Calculated properties

Within DFT-r2SCAN, Rh₄MnSc₃ [R3̄m] is found to have a second-order elastic constant C11 of 247 GPa, a second-order elastic constant C12 of 111 GPa, a second-order elastic constant C13 of 108 GPa, a second-order elastic constant C33 of 247 GPa, a second-order elastic constant C44 of 70.9 GPa and a second-order elastic constant C14 of 0.9 GPa.
CrNi₂Se₆ [C2/m] was studied in r2SCAN+rVV10, where its second-order elastic constant C44 equals 20.8 GPa, its second-order elastic constant C55 equals 6.6 GPa, its second-order elastic constant C66 equals 1.0 GPa, its second-order elastic constant C15 equals 2.2 GPa, its second-order elastic constant C25 equals -8.2 GPa and its second-order elastic constant C35 equals -8.3 GPa.
SnNi₆Y₁₂ [Im3̄] was studied in DFT-r2SCAN, where its second-order elastic constant C11 equals 102 GPa, its second-order elastic constant C12 equals 39.6 GPa and its second-order elastic constant C44 equals 26.7 GPa.
Within r2SCAN+rVV10, Cu₂K₂Te₅ [Cmcm] is found to have a second-order elastic constant C44 of 13.8 GPa, a second-order elastic constant C55 of 15.9 GPa and a second-order elastic constant C66 of 20.3 GPa.
RhLaC₂ [P4₁] was studied in DFT-r2SCAN, where its second-order elastic constant C11 equals 245 GPa, its second-order elastic constant C12 equals 83.5 GPa, its second-order elastic constant C13 equals 94.2 GPa, its second-order elastic constant C33 equals 329 GPa, its second-order elastic constant C44 equals 38.8 GPa and its second-order elastic constant C66 equals 49.1 GPa.
Within r2SCAN+rVV10, C₁₂H₁₉N₃O₂ [P1̄] is found to have a second-order elastic constant C24 of 0.4 GPa, a second-order elastic constant C25 of -1.2 GPa, a second-order elastic constant C26 of -1.5 GPa, a second-order elastic constant C34 of 6.1 GPa, a second-order elastic constant C35 of -5.3 GPa and a second-order elastic constant C36 of -1.3 GPa.
Within DFT-r2SCAN, Co₆ZrSc₅ [Cmmm] is found to have a second-order elastic constant C44 of 63.6 GPa, a second-order elastic constant C55 of 63.4 GPa and a second-order elastic constant C66 of 76.2 GPa.
Y2Ga2Al [C2/m] was studied in DFT-r2SCAN, where its second-order elastic constant C11 equals 132 GPa, its second-order elastic constant C12 equals 62.7 GPa, its second-order elastic constant C13 equals 34.7 GPa, its second-order elastic constant C22 equals 136 GPa, its second-order elastic constant C23 equals 43.6 GPa and its second-order elastic constant C33 equals 152 GPa.
Within DFT-r2SCAN, NpCs₆O₆ [R3̄] is found to have a second-order elastic constant C15 of -3.2 GPa.
Within r2SCAN+rVV10, C₇H₁₁NO₄ [P2₁] is found to have a second-order elastic constant C44 of 16.7 GPa, a second-order elastic constant C55 of 12.4 GPa, a second-order elastic constant C66 of 7.3 GPa, a second-order elastic constant C15 of 3.1 GPa, a second-order elastic constant C25 of -2.6 GPa and a second-order elastic constant C35 of 9.2 GPa.
Sr3In3Al [C2/m] was studied in DFT-r2SCAN, where its second-order elastic constant C44 equals 32.0 GPa, its second-order elastic constant C55 equals 23.3 GPa, its second-order elastic constant C66 equals 17.6 GPa, its second-order elastic constant C15 equals -2.7 GPa, its second-order elastic constant C25 equals 4.1 GPa and its second-order elastic constant C35 equals -2.4 GPa.
Al₄Cr₃ [I4/mmm] was studied in DFT-r2SCAN, where its second-order elastic constant C11 equals 209 GPa, its second-order elastic constant C12 equals 69.8 GPa, its second-order elastic constant C13 equals 79.8 GPa, its second-order elastic constant C33 equals 146 GPa, its second-order elastic constant C44 equals 145 GPa and its second-order elastic constant C66 equals 106 GPa.
SbSeI [Pnma] was studied in r2SCAN+rVV10, where its second-order elastic constant C11 equals 30.4 GPa, its second-order elastic constant C12 equals 10.6 GPa, its second-order elastic constant C13 equals 12.4 GPa, its second-order elastic constant C22 equals 58.5 GPa, its second-order elastic constant C23 equals 15.3 GPa and its second-order elastic constant C33 equals 30.3 GPa.
Within DFT-r2SCAN, Ti2TeS2 [P21/m] is found to have a second-order elastic constant C44 of 43.7 GPa, a second-order elastic constant C55 of 20.3 GPa, a second-order elastic constant C66 of 32.6 GPa, a second-order elastic constant C15 of 1.2 GPa, a second-order elastic constant C25 of 4.4 GPa and a second-order elastic constant C35 of 15.6 GPa.
Within DFT-r2SCAN, Pt₆NiMn₂ [Fmmm] is found to have a second-order elastic constant C44 of 102 GPa, a second-order elastic constant C55 of 139 GPa and a second-order elastic constant C66 of 101 GPa.
Cr2TiS4 [C2/m] was studied in DFT-r2SCAN, where its second-order elastic constant C11 equals 134 GPa, its second-order elastic constant C12 equals 37.9 GPa, its second-order elastic constant C13 equals 53.0 GPa, its second-order elastic constant C22 equals 166 GPa, its second-order elastic constant C23 equals 48.9 GPa and its second-order elastic constant C33 equals 168 GPa.
NaAuI₄O₁₂ [P1] was studied in DFT-r2SCAN, where its second-order elastic constant C11 equals 29.2 GPa, its second-order elastic constant C12 equals 8.9 GPa, its second-order elastic constant C13 equals 14.5 GPa, its second-order elastic constant C22 equals 52.2 GPa, its second-order elastic constant C23 equals 11.5 GPa and its second-order elastic constant C33 equals 71.0 GPa.
Mg3Pt2 [Immm] was studied in DFT-r2SCAN, where its second-order elastic constant C44 equals 22.1 GPa, its second-order elastic constant C55 equals 40.2 GPa and its second-order elastic constant C66 equals 37.4 GPa.
Within DFT-r2SCAN, BaPt2S3 [P41212] is found to have a second-order elastic constant C11 of 126 GPa, a second-order elastic constant C12 of 50.2 GPa, a second-order elastic constant C13 of 44.2 GPa, a second-order elastic constant C33 of 119 GPa, a second-order elastic constant C44 of 9.1 GPa and a second-order elastic constant C66 of 22.9 GPa.
Within r2SCAN+rVV10, GaAuTe₂ [Ibam] is found to have a second-order elastic constant C44 of 15.3 GPa, a second-order elastic constant C55 of 18.0 GPa and a second-order elastic constant C66 of 20.3 GPa.
InF₃ [Pm3̄m] was studied in DFT-r2SCAN, where its second-order elastic constant C11 equals 241 GPa, its second-order elastic constant C12 equals 25.0 GPa and its second-order elastic constant C44 equals 14.6 GPa.
NiErP [P6₃/mmc] was studied in DFT-r2SCAN, where its second-order elastic constant C11 equals 265 GPa, its second-order elastic constant C12 equals 113 GPa, its second-order elastic constant C13 equals 91.8 GPa, its second-order elastic constant C33 equals 164 GPa and its second-order elastic constant C44 equals 75.2 GPa.
Al₄MnZnSe₈ [C2] was studied in r2SCAN and HSE06, where its second-order elastic constant C46 equals 0.0 GPa.
Ga₂PdMg₆ [P6̄2m] was studied in DFT-r2SCAN, where its second-order elastic constant C11 equals 111 GPa, its second-order elastic constant C12 equals 32.3 GPa, its second-order elastic constant C13 equals 41.7 GPa, its second-order elastic constant C33 equals 60.9 GPa and its second-order elastic constant C44 equals 30.4 GPa.
Within r2SCAN+rVV10, Nb₂Te₃ [C2/m] is found to have a second-order elastic constant C46 of -25.8 GPa.
LaLi₃Se₃ [R3̄] was studied in DFT-r2SCAN, where its second-order elastic constant C15 equals -4.0 GPa.
Mn₃Fe₂SnP₆O₂₄ [P1] was studied in r2SCAN+U, where its second-order elastic constant C45 equals 5.4 GPa, its second-order elastic constant C46 equals -1.7 GPa and its second-order elastic constant C56 equals 2.0 GPa.
CoNb [Cmcm] was studied in DFT-r2SCAN, where its second-order elastic constant C44 equals 124 GPa, its second-order elastic constant C55 equals 111 GPa and its second-order elastic constant C66 equals 25.4 GPa.
AsTeSe₂ [P1] was studied in r2SCAN+rVV10, where its second-order elastic constant C44 equals 10.5 GPa, its second-order elastic constant C55 equals 9.7 GPa, its second-order elastic constant C66 equals 5.4 GPa, its second-order elastic constant C14 equals -0.3 GPa, its second-order elastic constant C15 equals 0.6 GPa and its second-order elastic constant C16 equals 0.3 GPa.
Mg2AgAl2 [C2/m] was studied in DFT-r2SCAN, where its second-order elastic constant C11 equals 124 GPa, its second-order elastic constant C12 equals 51.4 GPa, its second-order elastic constant C13 equals 43.5 GPa, its second-order elastic constant C22 equals 120 GPa, its second-order elastic constant C23 equals 40.4 GPa and its second-order elastic constant C33 equals 81.8 GPa.
Within DFT-r2SCAN, Sc4GeSeS2 [P2/m] is found to have a second-order elastic constant C44 of 74.7 GPa, a second-order elastic constant C55 of 74.6 GPa, a second-order elastic constant C66 of 62.5 GPa, a second-order elastic constant C15 of -18.9 GPa, a second-order elastic constant C25 of 19.1 GPa and a second-order elastic constant C35 of 2.2 GPa.
Within DFT-r2SCAN, SnPtRhSc [I4̄m2] is found to have a second-order elastic constant C11 of 222 GPa, a second-order elastic constant C12 of 137 GPa, a second-order elastic constant C13 of 139 GPa, a second-order elastic constant C33 of 248 GPa, a second-order elastic constant C44 of 70.1 GPa and a second-order elastic constant C66 of 114 GPa.